| crystal | space group | theory | result |
|---|---|---|---|
| FeNpO4 | P21/c | r2SCAN+U shifted to the HSE06 gap | refractive index at 589 nm (at 21° from c) 2.57; refractive index at 589 nm (along b) 2.62; refractive index at 589 nm (at 46° from a) 2.71 |
| MgV₃O₈ | C2/c | r2SCAN+U shifted to the HSE06 gap | refractive index at 589 nm (at 31° from c) 2.16; refractive index at 589 nm (at 42° from a) 2.18; refractive index at 589 nm (along b) 2.22 |
| Ca₃PdSb₂ | Pnma | r2SCAN+rVV10 shifted to the HSE06 gap | refractive index at 589 nm (along a) 3.77; refractive index at 589 nm (along b) 3.99; refractive index at 589 nm (along c) 3.49 |
| Cs2Ba2PuO6 | C2/m | r2SCAN shifted to the HSE06 gap | refractive index at 589 nm (nearly perpendicular to the ab plane) 1.83; refractive index at 589 nm (at 23° from a) 1.90; refractive index at 589 nm (at 22° from b) 1.93 |
| Ni₅(Se₂O₅)₂(HSeO₃)₂Cl₄ | C2/c | r2SCAN+U shifted to the HSE06 gap | refractive index at 589 nm (at 8° from c) 1.80; refractive index at 589 nm (nearly perpendicular to the bc plane) 1.91; refractive index at 589 nm (along b) 1.92 |
| SrAgTaS4 | P21/m | r2SCAN+rVV10 shifted to the HSE06 gap | refractive index at 589 nm (along b) 2.53; refractive index at 589 nm (at 15° from c) 2.60; refractive index at 589 nm (at 29° from a) 2.71 |
| K₂InTiCl₆ | P1̄ | r2SCAN+U+rVV10 shifted to the HSE06 gap | refractive index at 589 nm (at 24° from b) 1.91; refractive index at 589 nm (at 32° from a) 1.94; refractive index at 589 nm (at 60° from a) 1.97 |
| K3Tb2YO6 | C2/m | r2SCAN shifted to the HSE06 gap | refractive index at 589 nm (perpendicular to the ab plane) 1.78; refractive index at 589 nm (along a) 1.86; refractive index at 589 nm (along b) 1.86 |
| KPmSe₂ | R3̄m | r2SCAN+rVV10 shifted to the HSE06 gap | refractive index at 589 nm (across c) 2.51; refractive index at 589 nm (along c) 2.32 |
| Cs₄MgCdPb₂ | C2/m | r2SCAN shifted to the HSE06 gap | refractive index at 589 nm (at 41° from a) 3.15; refractive index at 589 nm (at 41° from c) 3.58; refractive index at 589 nm (along b) 2.24 |
| Ca₃BCNCl₂ | Pnma | r2SCAN shifted to the HSE06 gap | refractive index at 589 nm (along a) 2.04; refractive index at 589 nm (along b) 2.01; refractive index at 589 nm (along c) 2.25 |
| SnRuTe | P2₁/c | r2SCAN shifted to the HSE06 gap | refractive index at 589 nm (at 10° from a) 4.23; refractive index at 589 nm (nearly perpendicular to the ab plane) 4.66; refractive index at 589 nm (along b) 4.90 |
| Cd₂P₃Cl | C2/c | r2SCAN shifted to the HSE06 gap | refractive index at 589 nm (along a) 2.93; refractive index at 589 nm (along b) 2.94; refractive index at 589 nm (perpendicular to the ab plane) 3.19 |
| Cd₃SnS₂F₆ | C2/m | r2SCAN shifted to the HSE06 gap | refractive index at 589 nm (at 41° from c) 1.87; refractive index at 589 nm (along b) 1.96; refractive index at 589 nm (at 45° from a) 2.03 |
| Fe3Sb2O4Br4 | Cmce | r2SCAN+U+rVV10 shifted to the HSE06 gap | refractive index at 589 nm (along a) 2.25; refractive index at 589 nm (along b) 2.07; refractive index at 589 nm (along c) 2.12 |
| Ba2PuO2(PO4)2 | C2/m | r2SCAN shifted to the HSE06 gap | refractive index at 589 nm (nearly perpendicular to the bc plane) 1.78; refractive index at 589 nm (along b) 1.79; refractive index at 589 nm (at 5° from c) 1.87 |
| C₆H₁₄N₂ | P2₁/c | r2SCAN+rVV10 shifted to the HSE06 gap | refractive index at 589 nm (at 28° from a) 1.62; refractive index at 589 nm (along b) 1.62; refractive index at 589 nm (at 20° from c) 1.67 |
| LaGaO₃ | P4/mbm | r2SCAN shifted to the HSE06 gap | refractive index at 589 nm (across c) 2.11; refractive index at 589 nm (along c) 2.15 |
| CsBiPdF₆ | Cm | r2SCAN shifted to the HSE06 gap | refractive index at 589 nm (along c) 1.59; refractive index at 589 nm (along b) 1.65; refractive index at 589 nm (along a) 1.66 |
| RbLiFe₂Cl₆ | P1 | r2SCAN+U+rVV10 shifted to the HSE06 gap | refractive index at 589 nm (at 28° from b) 1.72; refractive index at 589 nm (at 36° from c) 1.73; refractive index at 589 nm (at 39° from a) 1.75 |
| Rb3CeSc2S6 | C2/m | r2SCAN+rVV10 shifted to the HSE06 gap | refractive index at 589 nm (perpendicular to the ab plane) 2.05; refractive index at 589 nm (along a) 2.17; refractive index at 589 nm (along b) 2.17 |
| FeP3O9 | Cc | r2SCAN+U shifted to the HSE06 gap | refractive index at 589 nm (along b) 1.68; refractive index at 589 nm (at 58° from a) 1.69; refractive index at 589 nm (at 21° from c) 1.71 |
| CrIrBr6 | C2 | r2SCAN+U+rVV10 shifted to the HSE06 gap | refractive index at 589 nm (nearly perpendicular to the ab plane) 2.33; refractive index at 589 nm (along b) 2.51; refractive index at 589 nm (at 3° from a) 2.52 |
| K₂MgGeTe₄ | I4̄2m | r2SCAN+rVV10 shifted to the HSE06 gap | refractive index at 589 nm (across c) 2.83; refractive index at 589 nm (along c) 3.15 |